First-principles data

Zr2FeSi2 [#12]; r²SCAN; net magnetic moment: 0.00 μB/formula unit
AcRuCoO6 [#163]; r²SCAN (remark: another spin order may be lower); total magnetic moment per formula unit: 2.00 μB
Ru7Ir [#123]; MGGAC (remark: another spin order may be lower); net moment: 6.88 μB/formula unit
Cs2AgCl4 [#139]; r²SCAN+rVV10; total magnetic moment: 0.00 μB per formula unit
Hf2Ti2C3 [#12]; r²SCAN; net magnetic moment: 0.00 μB/formula unit
In2GeSe4 [#12]; HSE06+D3; net moment: 0.00 μB per formula unit
In2Se3 [Cmc21]; r²SCAN+rVV10; net moment: 0.00 μB/formula unit
BiVO2Se2 [#65]; PBE (remark: another spin order may be lower); magnetic moment: 0.68 μB/formula unit
CsHoCdTe3 [#63]; r²SCAN+rVV10 (remark: 4f moments left out); total spin moment: 0.00 μB per formula unit
Lu4In2O9 [#165]; HSE06; net magnetic moment: 0.00 μB per formula unit
NaCrH4 [P21/c]; r²SCAN; total magnetic moment per formula unit: 0.00 μB
YZrAsS5 [#4]; r²SCAN+rVV10; total magnetic moment: 0.00 μB per formula unit
LiEuOSe [#129]; r²SCAN (remark: the magnetic order is undecided); total spin moment: 6.0 μB/formula unit
NaGaSi2O6 [#60]; r²SCAN; net moment: 0.00 μB/formula unit
Eu4Fe3C6 [R-3m]; PBE+U (remark: another spin order may be lower); total spin moment per formula unit: 25.6 μB
RbPuSnS3 [#11]; r²SCAN+rVV10; total magnetic moment: 5.00 μB per formula unit
La4ZnIn2 [#166]; r²SCAN; net moment: 0.00 μB per formula unit
Sc2IrO6 [#136]; r²SCAN; total spin moment: 0.00 μB/formula unit
CrW5Pt2 [#115]; optB86b-vdW (remark: another spin order may be lower); net magnetic moment per formula unit: 0.74 μB
Zr3PSe3 [#11]; r²SCAN; magnetic moment: 0.00 μB/formula unit
La2SnO [Pnma]; r²SCAN; magnetic moment: 0.00 μB per formula unit
EuHg6P16Se [#1]; r²SCAN+rVV10 (remark: the magnetic order is undecided); magnetic moment: 7.0 μB/formula unit
Tm11S14 [#8]; r²SCAN (remark: 4f moments left out); magnetic moment per formula unit: 0.00 μB
CaMnF4 [#15]; r²SCAN+U; total magnetic moment: 5.00 μB/formula unit
Y2BiO2 [#139]; r²SCAN+rVV10; magnetic moment per formula unit: 0.00 μB
Gd2IrHg [#225]; r²SCAN+rVV10 (remark: the magnetic order is undecided); total magnetic moment: 0.00 μB/formula unit
L12 CoPt3; AM05; magnetic moment: 2.84 μB/formula unit
K2NiO2 [I4/mmm]; HSE06 (remark: other calculations of this phase find no net moment); magnetic moment: 2.0 μB/formula unit
LuReB4 [Cmmm]; PBEsol; total magnetic moment: 0.00 μB per formula unit
L10 FeNi [#123]; LDA (VWN); total magnetic moment per formula unit: 3.21 μB
CsTaB2O6 [#31]; r²SCAN+rVV10; magnetic moment: 0.00 μB/formula unit
KMn8O13 [#148]; PBE+U (remark: another spin order may be lower); net moment: 31.00 μB/formula unit